Calculated properties

r²SCAN+rVV10 predicts that rhombohedral CsNaAl2Cl8 in R-3, rhombohedral has a volume of 27.4 Å³/atom.